Computed values

compound; symmetry; system; functional; net moment [μB/atom]; experiment
face-centered cubic nickel; -; -; BLYP; 0.6; saturation moment per atom = 0.604 μB (fcc, 0 K)
Ni4Fe3Zr2; C2/m, No. 12; -; r2SCAN; 0.9; -
anti-ThCr2Si2-type BiGd2O2; -; uniaxial [001] strain of -0.5%; PBEsol+U; 2.8; -
PbAlO4B; Pnma, No. 62; -; r2SCAN; 0.0; -
CrLiCs2H6; P-3m1, No. 164; FM state; r2SCAN; 0.3; -
Rb4IrS4; C2/m; on the lattice of Cs4IrS4; HSE06; 0.3; -
ordered Ba0.5Sr0.5Cu2V2O8; I-42d, No. 122; -; r2SCAN+U; 0.0; -
OsCs3O4; I4/mmm, No. 139; -; WC; 0.1; -
RhNiYSi2; I-4m2, No. 119; -; r2SCAN; 0.0; -
Zr2VPt; P4/mmm; -; r2SCAN; 0.0; -
CuBi3O6; Cmc21, No. 36; -; r2SCAN; 0.0; -
ReVZr2; R-3m, No. 166; -; LDA (VWN); 0.0; -